Simulation summary

| compound | space group | functional | theoretical density [g/cm^3] | signed distance to the hull of all other phases (positive above) [meV atom⁻¹] | cohesive energy [eV per atom] | electronic DOS g(E_F) [per eV per atom] |
|---|---|---|---|---|---|---|
| triclinic ZrMnGeN3 | P1, no. 1 | r2SCAN | 6.00 | 96 | 5.38 | 0.14 |